amorphous Ta71Al17Y12 oxide by r2SCAN+rVV10 (remark: a learned potential made the glass) → electronic dielectric constant 3.91, ε_s 15.7
amorphous As27Ge18Se55 by r2SCAN+rVV10 (remark: a learned potential made the glass) → electronic dielectric constant 7.63, ε_s 11.0